When Ba2MgSnS5 in No. 36 is calculated with r2SCAN+rVV10, the electron density of states mass is 0.32 m_e, the effective density of conduction states at 300 K is 4.5e+18 per cm³, the distance to the next conduction band is 0.70 eV, the hole mass is 2.8 m_e, the hole density of states mass is 2.8 m_e and the effective density of valence states at 300 K is 1.2e+20 per cm³.
When Li2PtS2 in No. 71 is calculated with r2SCAN, the electron density of states mass is 1.3 m_e, the effective density of conduction states at 300 K is 3.6e+19 per cm³, the distance to the next conduction band is 2.34 eV, the hole mass is 0.95 m_e, the hole density of states mass is 0.96 m_e and the effective density of valence states at 300 K is 2.3e+19 per cm³.
When La5O4(SeO3)2Cl3 in No. 12 is calculated with r2SCAN, the electron density of states mass is 3.1 m_e, the effective density of conduction states at 300 K is 1.3e+20 per cm³, the distance to the next conduction band is 0.34 eV, the hole mass is 3.1 m_e, the hole density of states mass is 5.7 m_e and the effective density of valence states at 300 K is 3.4e+20 per cm³.
When BaSr2AlO4F in No. 140 is calculated with r2SCAN, the electron density of states mass is 1.9 m_e, the effective density of conduction states at 300 K is 6.4e+19 per cm³, the distance to the next conduction band is 0.45 eV, the hole mass is 2.1 m_e, the hole density of states mass is 4.1 m_e and the effective density of valence states at 300 K is 2.1e+20 per cm³.
We ran r2SCAN+rVV10 on ZrP2Se6 in No. 84 and found that its electron density of states mass is 0.82 m_e, its effective density of conduction states at 300 K is 1.9e+19 per cm³, its distance to the next conduction band is 0.28 eV, its hole mass is 0.64 m_e, its hole density of states mass is 2.6 m_e and its effective density of valence states at 300 K is 1.1e+20 per cm³.
We ran r2SCAN+rVV10 on RbHgAsCl6 in No. 149 and found that its electron density of states mass is 1.1 m_e, its effective density of conduction states at 300 K is 2.8e+19 per cm³, its distance to the next conduction band is 0.86 eV, its hole mass is 13 m_e, its hole density of states mass is 10 m_e and its effective density of valence states at 300 K is 8.2e+20 per cm³.
We ran r2SCAN+rVV10 on Cs2NbBr2Cl4 in No. 139 and found that its electron density of states mass is 2.4 m_e, its effective density of conduction states at 300 K is 9.4e+19 per cm³, its distance to the next conduction band of its spin is 0.01 eV, its distance to the conduction bottom of the other spin is 0.44 eV, its hole mass is 2.2 m_e and its hole density of states mass is 1.3 m_e.
We ran r2SCAN on FrSr2IO6 in R3 and found that its electron density of states mass is 0.56 m_e, its effective density of conduction states at 300 K is 1e+19 per cm³, its distance to the next conduction band is 2.69 eV, its hole mass is 15 m_e, its hole density of states mass is 20 m_e and its effective density of valence states at 300 K is 2.2e+21 per cm³.
When xenotime-type ScAsO4 is calculated with r2SCAN, the electron density of states mass is 0.58 m_e, the effective density of conduction states at 300 K is 1.1e+19 per cm³, the distance to the next conduction band is 0.87 eV, the hole mass is 2.7 m_e, the hole density of states mass is 4.1 m_e and the effective density of valence states at 300 K is 2.1e+20 per cm³.
We ran r2SCAN+rVV10 on C10H10N4O6Zn in No. 14 and found that its electron density of states mass is 4.2 m_e, its effective density of conduction states at 300 K is 2.2e+20 per cm³, its distance to the next conduction band is 0.00 eV, its hole mass is 26 m_e, its hole density of states mass is 18 m_e and its effective density of valence states at 300 K is 1.9e+21 per cm³.
We ran r2SCAN+U on Nd2CoPtO6 in No. 14 and found that its electron density of states mass is 4.3 m_e, its effective density of conduction states at 300 K is 2.2e+20 per cm³, its distance to the next conduction band of its spin is 0.00 eV, its hole mass is 2.1 m_e, its hole density of states mass is 2.2 m_e and its effective density of valence states at 300 K is 8.1e+19 per cm³.
When CaPb3Br8 in No. 166 is calculated with r2SCAN+rVV10, the electron density of states mass is 1.5 m_e, the effective density of conduction states at 300 K is 4.5e+19 per cm³, the distance to the next conduction band is 0.50 eV, the hole mass is 1.3 m_e, the hole density of states mass is 3.3 m_e and the effective density of valence states at 300 K is 1.5e+20 per cm³.
We ran r2SCAN+rVV10 on NaCaBiBr6 in No. 163 and found that its electron density of states mass is 3.6 m_e, its effective density of conduction states at 300 K is 1.7e+20 per cm³, its distance to the next conduction band is 0.00 eV, its hole mass is 5.8 m_e, its hole density of states mass is 13 m_e and its effective density of valence states at 300 K is 1.1e+21 per cm³.
When Ca2SiO4 in No. 5 is calculated with r2SCAN, the electron density of states mass is 0.49 m_e, the effective density of conduction states at 300 K is 8.7e+18 per cm³, the distance to the next conduction band is 0.87 eV, the hole mass is 8.1 m_e, the hole density of states mass is 14 m_e and the effective density of valence states at 300 K is 1.3e+21 per cm³.
When brackebuschite (Pb2MnV2O8(OH)) is calculated with r2SCAN+U, the electron density of states mass is 3.2 m_e, the effective density of conduction states at 300 K is 1.5e+20 per cm³, the distance to the next conduction band of its spin is 0.63 eV, the distance to the conduction bottom of the other spin is 1.27 eV, the hole mass is 4.4 m_e and the hole density of states mass is 4.8 m_e.
When BiNiIrO6 in No. 102 is calculated with r2SCAN+U, the electron density of states mass is 0.55 m_e, the effective density of conduction states at 300 K is 1e+19 per cm³, the distance to the next conduction band of its spin is 0.06 eV, the hole mass is 9.4 m_e, the hole density of states mass is 9.3 m_e and the effective density of valence states at 300 K is 7.1e+20 per cm³.